{"formula": "HgZn3S2Se2", "sg": "R3m", "xc": "HSE06 hybrid DFT", "volume of the conventional unit cell (hexagonal axes) [Å³]": 549.9, "number of atoms in the cell": 24, "volume per atom [Å³]": 22.91}
{"formula": "CsScO2", "sg": "P4/nmm", "xc": "vdW-DF-cx", "volume of the conventional unit cell [Å³]": 149.7, "number of atoms in the cell": 8}
{"formula": "Cs3CrF6", "sg": "Fm-3m", "xc": "PET-OMat-S (machine-learned potential)", "volume of the conventional unit cell (Z = 4) [Å³]": 882.0}
{"formula": "CaSc2HfS6", "sg": "R3", "xc": "r2SCAN meta-GGA", "volume of the conventional unit cell (hexagonal axes, Z = 3) [Å³]": 667.8}
{"formula": "Hf4N4AtBr3", "sg": "Fmm2", "xc": "vdW-DF2", "volume of the conventional unit cell (Z = 4) [Å³]": 1158}
{"formula": "NbF4", "sg": "C2/m", "xc": "r2SCAN+rVV10", "volume of the conventional unit cell [Å³]": 220.8, "number of formula units Z": 4}
{"formula": "delafossite CuFeO2", "sg": "R-3m", "xc": "r2SCAN+U+rVV10", "volume of the conventional unit cell (hexagonal axes) [Å³]": 136.2, "number of atoms in the cell": 12}
{"formula": "AgAuCuSbSe4", "sg": "I-4", "xc": "BEEF-vdW", "volume of the conventional unit cell (16 atoms) [Å³]": 436.2}
{"formula": "Hf3Ti2In3", "sg": "Immm", "xc": "HSE06 hybrid DFT", "volume of the conventional unit cell [Å³]": 327.5, "number of atoms in the cell": 16}
{"formula": "Ge5S4Se", "sg": "I4/mmm", "xc": "DFT-LDA", "volume of the conventional unit cell [Å³]": 382.6, "number of formula units Z": 2}
{"formula": "Na6CS", "sg": "P-6m2", "xc": "DFT (PBEsol)", "volume of the conventional unit cell [Å³]": 169.4, "number of atoms in the cell": 8}
{"formula": "TiRu2Al", "sg": "P4/mmm", "xc": "r2SCAN meta-GGA", "volume of the conventional unit cell (Z = 1) [Å³]": 55.22, "volume per atom [Å³]": 13.81}